DFT results

formula & space group & theory & result \\
\hline
cubic Co1 Fe1 Hf1 Ta1 & F-43m & r²SCAN & bare plasma frequency ω_pl 3.98 eV; rms electron group velocity at E_F 4.13 ×10⁵ m/s; product of electrical resistivity ρ and carrier mean free path λ 13.5 ×10⁻¹⁶ Ω m²; charge-current spin polarization P_j 47 % \\
monoclinic Ag1 Pd12 Pt5 & C2/m & r²SCAN & bare plasma frequency ω_pl 4.79 eV; rms electron group velocity at E_F 3.21 ×10⁵ m/s; product of electrical resistivity ρ and carrier mean free path λ 9.02 ×10⁻¹⁶ Ω m²; ħω_p,min 4.25 eV; maximum plasma frequency 5.17 eV; ρλ along the most favorable axis 7.75 ×10⁻¹⁶ Ω m² \\
monoclinic Au3 Sb1 Sn5 & P2/m & r²SCAN & bare plasma frequency ω_pl 4.36 eV; rms electron group velocity at E_F 7.68 ×10⁵ m/s; product of electrical resistivity ρ and carrier mean free path λ 21.6 ×10⁻¹⁶ Ω m²; ħω_p,min 3.14 eV; maximum plasma frequency 5.62 eV; ρλ along the most favorable axis 13.5 ×10⁻¹⁶ Ω m² \\
monoclinic Au4 Zn5 & C2/m & r²SCAN & bare plasma frequency ω_pl 7.95 eV; rms electron group velocity at E_F 12.3 ×10⁵ m/s; product of electrical resistivity ρ and carrier mean free path λ 9.91 ×10⁻¹⁶ Ω m²; ħω_p,min 7.74 eV; maximum plasma frequency 8.18 eV; ρλ along the most favorable axis 9.41 ×10⁻¹⁶ Ω m² \\
Ca2LaPd & Pnma & r²SCAN & bare plasma frequency ω_pl 1.70 eV; rms electron group velocity at E_F 1.90 ×10⁵ m/s; product of electrical resistivity ρ and carrier mean free path λ 35.9 ×10⁻¹⁶ Ω m²; ħω_p,min 1.64 eV; maximum plasma frequency 1.75 eV; ρλ along the most favorable axis 32.5 ×10⁻¹⁶ Ω m² \\
cubic Ni3 Sn4 Th3 & I-43d & r²SCAN & bare plasma frequency ω_pl 1.41 eV; rms electron group velocity at E_F 1.16 ×10⁵ m/s; product of electrical resistivity ρ and carrier mean free path λ 33.9 ×10⁻¹⁶ Ω m² \\
monoclinic Ga1 La3 P1 & C2/m & r2SCAN+rVV10 & bare plasma frequency ω_pl 1.38 eV; rms electron group velocity at E_F 1.77 ×10⁵ m/s; product of electrical resistivity ρ and carrier mean free path λ 49.5 ×10⁻¹⁶ Ω m²; ħω_p,min 0.97 eV; maximum plasma frequency 1.93 eV; ρλ along the most favorable axis 27.0 ×10⁻¹⁶ Ω m² \\
Cu5Au & Amm2 & r²SCAN & bare plasma frequency ω_pl 7.68 eV; rms electron group velocity at E_F 9.63 ×10⁵ m/s; product of electrical resistivity ρ and carrier mean free path λ 8.50 ×10⁻¹⁶ Ω m²; ħω_p,min 7.03 eV; maximum plasma frequency 8.27 eV; ρλ along the most favorable axis 7.91 ×10⁻¹⁶ Ω m² \\
tetragonal Ba1 F11 Pd2 & I4/mcm & r²SCAN & bare plasma frequency ω_pl 0.71 eV; rms electron group velocity at E_F 0.63 ×10⁵ m/s; product of electrical resistivity ρ and carrier mean free path λ 65.9 ×10⁻¹⁶ Ω m²; ħω_p,min 0.29 eV; maximum plasma frequency 0.85 eV; ρλ along the most favorable axis 47.6 ×10⁻¹⁶ Ω m² \\
rhombohedral Pd1 Pt2 Sr1 & R-3m & r²SCAN & bare plasma frequency ω_pl 3.25 eV; rms electron group velocity at E_F 3.56 ×10⁵ m/s; product of electrical resistivity ρ and carrier mean free path λ 19.0 ×10⁻¹⁶ Ω m²; ħω_p,min 1.67 eV; maximum plasma frequency 3.80 eV; ρλ along the most favorable axis 14.2 ×10⁻¹⁶ Ω m² \\
monoclinic Hf4 In5 Ru2 & P2/m & r²SCAN & bare plasma frequency ω_pl 3.29 eV; rms electron group velocity at E_F 4.03 ×10⁵ m/s; product of electrical resistivity ρ and carrier mean free path λ 20.2 ×10⁻¹⁶ Ω m²; ħω_p,min 2.62 eV; maximum plasma frequency 3.87 eV; ρλ along the most favorable axis 15.7 ×10⁻¹⁶ Ω m² \\
rhombohedral Bi1 F6 Zn1 & R-3 & r²SCAN & bare plasma frequency ω_pl 2.09 eV; rms electron group velocity at E_F 3.08 ×10⁵ m/s; product of electrical resistivity ρ and carrier mean free path λ 35.0 ×10⁻¹⁶ Ω m²; ħω_p,min 1.95 eV; maximum plasma frequency 2.35 eV; ρλ along the most favorable axis 28.4 ×10⁻¹⁶ Ω m² \\
orthorhombic Ba1 Ga2 Si2 & Cmcm & r²SCAN & bare plasma frequency ω_pl 2.13 eV; rms electron group velocity at E_F 5.18 ×10⁵ m/s; product of electrical resistivity ρ and carrier mean free path λ 60.0 ×10⁻¹⁶ Ω m²; ħω_p,min 1.78 eV; maximum plasma frequency 2.42 eV; ρλ along the most favorable axis 49.5 ×10⁻¹⁶ Ω m² \\
tetragonal La3 P8 Ru8 & P4/mmm & r²SCAN & bare plasma frequency ω_pl 2.44 eV; rms electron group velocity at E_F 3.34 ×10⁵ m/s; product of electrical resistivity ρ and carrier mean free path λ 30.3 ×10⁻¹⁶ Ω m²; ħω_p,min 2.12 eV; maximum plasma frequency 2.59 eV; ρλ along the most favorable axis 27.8 ×10⁻¹⁶ Ω m² \\
Ba2Ga5Ge3 & P-4m2 & r²SCAN & bare plasma frequency ω_pl 4.80 eV; rms electron group velocity at E_F 8.98 ×10⁵ m/s; product of electrical resistivity ρ and carrier mean free path λ 20.5 ×10⁻¹⁶ Ω m²; ħω_p,min 0.99 eV; maximum plasma frequency 5.84 eV; ρλ along the most favorable axis 14.0 ×10⁻¹⁶ Ω m² \\
trigonal C2 F3 Sc4 & P-3m1 & r2SCAN+rVV10 & bare plasma frequency ω_pl 2.94 eV; rms electron group velocity at E_F 3.86 ×10⁵ m/s; product of electrical resistivity ρ and carrier mean free path λ 22.6 ×10⁻¹⁶ Ω m²; ħω_p,min 0.38 eV; maximum plasma frequency 3.60 eV; ρλ along the most favorable axis 15.2 ×10⁻¹⁶ Ω m² \\
hexagonal Ba2 La3 Si7 & P-62m & r²SCAN & bare plasma frequency ω_pl 2.01 eV; rms electron group velocity at E_F 2.64 ×10⁵ m/s; product of electrical resistivity ρ and carrier mean free path λ 40.7 ×10⁻¹⁶ Ω m²; ħω_p,min 0.97 eV; maximum plasma frequency 3.20 eV; ρλ along the most favorable axis 17.6 ×10⁻¹⁶ Ω m² \\
monoclinic In4 La3 Mg2 & C2/m & r²SCAN & bare plasma frequency ω_pl 2.34 eV; rms electron group velocity at E_F 3.39 ×10⁵ m/s; product of electrical resistivity ρ and carrier mean free path λ 31.7 ×10⁻¹⁶ Ω m²; ħω_p,min 1.72 eV; maximum plasma frequency 2.66 eV; ρλ along the most favorable axis 24.0 ×10⁻¹⁶ Ω m² \\
cubic erbium trialuminide & Pm-3m & r²SCAN & bare plasma frequency ω_pl 6.22 eV; rms electron group velocity at E_F 10.2 ×10⁵ m/s; product of electrical resistivity ρ and carrier mean free path λ 13.8 ×10⁻¹⁶ Ω m² \\
orthorhombic As2 Sc7 Te2 & Imm2 & r²SCAN & bare plasma frequency ω_pl 1.42 eV; rms electron group velocity at E_F 2.11 ×10⁵ m/s; product of electrical resistivity ρ and carrier mean free path λ 58.7 ×10⁻¹⁶ Ω m²; ħω_p,min 1.14 eV; maximum plasma frequency 1.67 eV; ρλ along the most favorable axis 37.1 ×10⁻¹⁶ Ω m² \\
monoclinic In1 Nb3 Ti1 & C2/m & r²SCAN & bare plasma frequency ω_pl 2.92 eV; rms electron group velocity at E_F 2.74 ×10⁵ m/s; product of electrical resistivity ρ and carrier mean free path λ 17.2 ×10⁻¹⁶ Ω m²; ħω_p,min 2.66 eV; maximum plasma frequency 3.33 eV; ρλ along the most favorable axis 13.3 ×10⁻¹⁶ Ω m² \\
tetragonal B2 Mn5 Si1 & I4/mcm & r²SCAN & bare plasma frequency ω_pl 2.60 eV; rms electron group velocity at E_F 2.20 ×10⁵ m/s; product of electrical resistivity ρ and carrier mean free path λ 17.9 ×10⁻¹⁶ Ω m²; ħω_p,min 2.46 eV; maximum plasma frequency 2.86 eV; ρλ along the most favorable axis 15.2 ×10⁻¹⁶ Ω m² \\
MgZn3 & Pmmn & r²SCAN & bare plasma frequency ω_pl 7.42 eV; rms electron group velocity at E_F 11.9 ×10⁵ m/s; product of electrical resistivity ρ and carrier mean free path λ 11.1 ×10⁻¹⁶ Ω m²; ħω_p,min 6.86 eV; maximum plasma frequency 7.72 eV; ρλ along the most favorable axis 10.2 ×10⁻¹⁶ Ω m² \\
Tb4Rh7Sb6 & Im-3m & r²SCAN & bare plasma frequency ω_pl 2.53 eV; rms electron group velocity at E_F 3.25 ×10⁵ m/s; product of electrical resistivity ρ and carrier mean free path λ 25.4 ×10⁻¹⁶ Ω m² \\